{"formula": "Nb2Mo2CN2", "sg": "Imm2", "xc": "SevenNet-0 (machine-learned potential)", "unit cell volume [Å³]": 166.0, "number of atoms in the cell": 14, "volume per atom [Å³]": 11.86}
{"formula": "Ta3S2O2", "sg": "Pm", "xc": "PBEsol", "unit cell volume [Å³]": 227.5, "number of atoms in the cell": 14}
{"formula": "PtGeS", "sg": "Pca2_1", "xc": "PBEsol", "cell volume [Å³]": 201.3, "number of formula units Z": 4, "volume per atom [Å³]": 16.77}
{"formula": "Cs4F3Br", "sg": "Pmmm", "xc": "PET-MAD-S 1.6 (machine-learned potential)", "cell volume [Å³]": 266.2, "number of atoms in the cell": 8}
{"formula": "Ba2CaV3O9", "sg": "C2/m", "xc": "PBE+U", "unit cell volume [Å³]": 814.8, "number of formula units Z": 4}
{"formula": "Ruddlesden–Popper Ba3Zr2O7", "xc": "SevenNet-l3i5 (machine-learned potential)", "conventional cell volume (Z = 2) [Å³]": 400.0, "volume per atom [Å³]": 16.67}
{"formula": "Zr6AuIn", "sg": "Fm-3m", "xc": "r2SCAN", "volume of the conventional unit cell (32 atoms) [Å³]": 690.6}
{"formula": "NbBi2O6", "sg": "Pbca", "xc": "SevenNet-l3i5 (machine-learned potential)", "volume of the conventional unit cell [Å³]": 519.1, "number of formula units Z": 4, "volume per atom [Å³]": 14.42}